{"compound": "LaOs2Si2", "space_group": "No. 139", "method": "DFT (r2SCAN)", "interband ε2 averaged over 800–2500 nm": 22}
{"compound": "Zr3NbN3", "space_group": "No. 63", "method": "DFT (r2SCAN)", "interband ε2 averaged over 800–2500 nm": 30}
{"compound": "Ni4PdPt4", "space_group": "I4/mmm", "method": "DFT (r2SCAN)", "interband ε2 averaged over 800–2500 nm": 48}
{"compound": "Rh3Pb2Se2", "space_group": "R-3m", "method": "DFT (r2SCAN)", "interband ε2 averaged over 800–2500 nm": 32}
{"compound": "Fe3Ni2Pd2", "space_group": "Cmmm", "method": "DFT (r2SCAN)", "interband ε2 averaged over 800–2500 nm": 34}
{"compound": "Nb3Ga2", "space_group": "No. 127", "method": "DFT (r2SCAN)", "interband ε2 averaged over 800–2500 nm": 33}
{"compound": "Ti5NbFe4", "space_group": "No. 123", "method": "DFT (r2SCAN)", "interband ε2 averaged over 800–2500 nm": 34}
{"compound": "Y3RhIn5", "space_group": "P-62m", "method": "DFT (r2SCAN)", "interband ε2 averaged over 800–2500 nm": 26}
{"compound": "SrCoAl4", "space_group": "No. 51", "method": "DFT (r2SCAN)", "interband ε2 averaged over 800–2500 nm": 18}
{"compound": "Hf3Ti4TaN8", "space_group": "R-3m", "method": "DFT (r2SCAN)", "interband ε2 averaged over 800–2500 nm": 14}
{"compound": "ZrRu5Al4", "space_group": "No. 123", "method": "DFT (r2SCAN)", "interband ε2 averaged over 800–2500 nm": 18}
{"compound": "TiPtGa2", "space_group": "P4/mmm", "method": "DFT (r2SCAN)", "interband ε2 averaged over 800–2500 nm": 32}
{"compound": "Ti2VAuN", "space_group": "No. 123", "method": "DFT (r2SCAN)", "interband ε2 averaged over 800–2500 nm": 25}
{"compound": "V2RhAl2", "space_group": "No. 139", "method": "DFT (r2SCAN)", "interband ε2 averaged over 800–2500 nm": 24}
{"compound": "Pt3InB", "space_group": "No. 166", "method": "DFT (r2SCAN)", "interband ε2 averaged over 800–2500 nm": 32}
{"compound": "RbScAu2Sb2", "space_group": "No. 164", "method": "r²SCAN+rVV10", "interband ε2 averaged over 800–2500 nm": 8.0}